Computed values

Formula & Space group & Method & Valence-band spin-splitting energy [meV] & Spin-splitting parameter α of the valence band [eV Å] & Spin splitting ΔCB [meV] & Coefficient α of the linear-in-k spin splitting in the conduction band [eV Å] \\
\hline
Ba₂(PO₄)I & P2₁/c & r2SCAN+SOC & 0.00 & 0.00 & 0.00 & 0.00 \\
SrAu₂GeSe₄ & I222 & r2SCAN+SOC & 28 & 0.26 & 0.00 & 0.15 \\